Computed values

AlZnNa in Pnma
functional: DFT (r2SCAN)
average volume per atom: 20.0 Å3/atom

IrMg2H7 in R-3m
functional: DFT (r2SCAN)
effective mass of conduction electrons within the a–b plane: 0.49 m_0
electron mass parallel to the c-axis: 1.2 m_0